LaRu$_2$Si$_2$ [I4/mmm]
functional: r²SCAN
compression modulus: 126 GPa

BaRhGa$_2$ [Cmcm]
functional: r²SCAN
compression modulus: 61 GPa

LaTiSbO$_6$ [P312]
functional: r²SCAN
compression modulus: 145 GPa

inverse spinel MgGa2O4 [Imma]
functional: r²SCAN
compression modulus: 197 GPa
expt.: MgGa2O4 (spinel, Fd-3m): bulk modulus = 192 GPa (derived from measured elastic constants)

Au$_2$AgIn [I-4m2]
functional: r²SCAN
compression modulus: 114 GPa

Sr$_2$Ti$_6$O$_{13}$ [C2/m]
functional: r²SCAN
compression modulus: 140 GPa

Cu$_6$MoO$_8$ [Pm-3]
functional: r²SCAN+U
compression modulus: 167 GPa

Sr2CdZnO2Se2 [P3m1]
functional: PBEsol
compression modulus: 59 GPa

BaPdPtGa$_2$ [P4/nmm]
functional: r²SCAN
compression modulus: 86 GPa

Te$_2$SeO$_7$ [Pmn2$_1$]
functional: r²SCAN+rVV10
compression modulus: 35 GPa

Cd$_3$HgS$_3$Te [Pmm2]
functional: PET-MAD-S 1.6 (machine-learned potential)
compression modulus: 53 GPa

BaLa2NbN4 [Cmcm]
functional: r²SCAN
compression modulus: 103 GPa

SrCa2S3 [P-3m1]
functional: MACE-MPA-0+D3(BJ) (machine-learned potential)
compression modulus: 59 GPa

Ca$_3$Rh$_2$Bi$_3$ [Cmcm]
functional: r²SCAN
compression modulus: 62 GPa

TaHfS3Se [P3m1]
functional: rVV10
compression modulus: 42 GPa

ScGaO$_3$ [P6$_3$/mmc]
functional: r²SCAN
compression modulus: 204 GPa